Reported measurements

- Sr2MgOsO6 (rock-salt-ordered double perovskite, I4/m, Z = 2): conventional cell volume (experimental) 244.9 Å³